First-principles data

- gallium(III) arsenide, Ga vacancy defect paired with B incorporated on the Ga sublattice (VGa–BGa): r2SCAN (remark: B_Ga–v_Ga can rearrange into a lower defect; v_Ga can rearrange into a lower defect) binding energy (positive if they attract) (B_Ga(0) + v_Ga(-1) → B_Ga–v_Ga(-1)) 0.07 eV, binding energy (positive if they attract) (B_Ga(0) + v_Ga(-2) → B_Ga–v_Ga(-2)) 0.08 eV, binding energy (positive if they attract) (B_Ga(0) + v_Ga(-3) → B_Ga–v_Ga(-3)) 0.03 eV
- zinc(II) oxide, Na incorporated on the Zn sublattice paired with N incorporated on the O sublattice (NaZn–NO): HSE06 (remark: a level of Na_Zn may be missing) binding energy (positive if they attract) (N_O(0) + Na_Zn(-1) → N_O–Na_Zn(-1)) 0.36 eV
- ordered Hf$_{0.5}$Zr$_{0.5}$O$_2$ [Pc, No. 7], Sr incorporated on the Hf sublattice paired with F incorporated on the O sublattice (SrHf–FO), ordered alloy structure: HSE06 (remark: the host may rearrange around F_O–Sr_Hf(+2); the host may rearrange around Sr_Hf(+2)) binding energy (positive if they attract) (Fermi level at the host's own trapped hole's level) 0.13 eV
- gallium(III) nitride, Li incorporated on the Ga sublattice paired with Li incorporated on the Ga sublattice (LiGa–LiGa): r2SCAN (remark: the host may rearrange around Li_Ga–Li_Ga(-1)) binding energy (positive if they attract) (Li_Ga(-1) + Li_Ga(0) → Li_Ga–Li_Ga(-1)) 0.43 eV
- monoclinic hafnium dioxide [P2$_1$/c, No. 14], Y incorporated on the Hf sublattice paired with Ta incorporated on the Hf sublattice (YHf–TaHf): HSE06 binding energy (positive if they attract) (Fermi level at mid-gap) 0.31 eV, binding energy (positive if they attract) (Fermi level at the conduction band's bottom) -0.13 eV, binding energy (positive if they attract) (between neutral defects) 4.39 eV
- h-boron nitride, B vacancy defect paired with Mg incorporated on the B sublattice (VB–MgB): PBE0 (remark: Mg_B–v_B(0) can rearrange into a lower defect; Mg_B–v_B(0) has rearranged away from the named sites; Mg_B–v_B can rearrange into a lower defect; v_B can rearrange into a lower defect) binding energy (positive if they attract) (Mg_B(0) + v_B(0) → Mg_B–v_B(0)) 3.37 eV
- cubic calcium fluoride [Fm$\bar{3}$m, No. 225], La incorporated on the Ca sublattice paired with La incorporated on the Ca sublattice (LaCa–LaCa): HSE06 (remark: the host may rearrange around La_Ca–La_Ca(-2); the host may rearrange around La_Ca(-2); some electrons of La_Ca(-2) may be the host's own; a lower state of La_Ca(-2) may be missing) binding energy (positive if they attract) (Fermi level at the conduction band's bottom) 0.42 eV
- 4H-silicon carbide [P6$_3$mc, No. 186], Ga incorporated on the Si sublattice paired with Be incorporated on the Si sublattice (GaSi–BeSi): r2SCAN binding energy (positive if they attract) (Be_Si(0) + Ga_Si(0) → Be_Si–Ga_Si(0)) 0.25 eV, binding energy (positive if they attract) (Be_Si(0) + Ga_Si(-1) → Be_Si–Ga_Si(-1)) 0.19 eV, binding energy (positive if they attract) (Be_Si(-1) + Ga_Si(-1) → Be_Si–Ga_Si(-2)) -0.36 eV, binding energy (positive if they attract) (Be_Si(-2) + Ga_Si(-1) → Be_Si–Ga_Si(-3)) -0.97 eV
- low quartz (silicon dioxide), Hf incorporated on the Si sublattice paired with As incorporated on the Si sublattice (HfSi–AsSi): HSE06 binding energy (positive if they attract) (As_Si(+1) + Hf_Si(0) → As_Si–Hf_Si(+1)) 0.21 eV
- A-lanthanum(III) oxide, O vacancy defect paired with Zr incorporated on the La sublattice (VO–ZrLa): PBE0 binding energy (positive if they attract) (Zr_La(+1) + v_O(+2) → Zr_La–v_O(+3)) 0.59 eV, binding energy (positive if they attract) (Zr_La(+1) + v_O(+1) → Zr_La–v_O(+2)) 0.23 eV, binding energy (positive if they attract) (Zr_La(+1) + v_O(0) → Zr_La–v_O(+1)) 0.26 eV
- zinc-blende Si$_{0.5}$Ge$_{0.5}$, B incorporated on the Si sublattice paired with B incorporated on the Ge sublattice (BSi–BGe), ordered alloy structure: HSE06 (remark: B_Si(-1) can rearrange into a lower defect) binding energy (positive if they attract) (Fermi level at the valence band's top) -0.92 eV, binding energy (positive if they attract) (Fermi level at mid-gap) -0.92 eV, binding energy (positive if they attract) (Fermi level at the conduction band's bottom) -0.92 eV, binding energy (positive if they attract) (between neutral defects) -0.92 eV
- HfSiO4 [I41/amd], vacancy of O next to a vacancy of Si: HSE06 (remark: v_O–v_Si can rearrange into a lower defect; v_Si(0) can rearrange into a lower defect; v_Si can rearrange into a lower defect) binding energy (positive if they attract) (between neutral defects) 6.12 eV
- rutile germanium oxide [P4$_2$/mnm, No. 136], Si incorporated on the Ge sublattice paired with Sb incorporated on the Ge sublattice (SiGe–SbGe): PBE0 binding energy (positive if they attract) (Sb_Ge(+1) + Si_Ge(0) → Sb_Ge–Si_Ge(+1)) 0.08 eV
- monoclinic ZrO2 [P21/c], Ga on Zr's site next to Ti on Zr's site: HSE06 (remark: a level of Ga_Zr–Ti_Zr may be missing) binding energy (positive if they attract) (Fermi level at mid-gap) 0.14 eV, binding energy (positive if they attract) (between neutral defects) 0.18 eV
- orthorhombic disilicon dinitride oxide [Cmc2$_1$, No. 36], O-on-N antisite paired with an O-on-N antisite (ON–ON): PBE0 (remark: the host may rearrange around O_N–O_N(-1)) binding energy (positive if they attract) (O_N(-1) + O_N(0) → O_N–O_N(-1)) 1.47 eV
- 2H-tungsten disulphide [P6$_3$/mmc, No. 194], O incorporated on the S sublattice paired with C incorporated on the S sublattice (OS–CS): HSE06 (remark: C_S–O_S(0) has its parts in two layers) binding energy (positive if they attract) (Fermi level at the valence band's top) 0.00 eV, binding energy (positive if they attract) (between neutral defects) 0.00 eV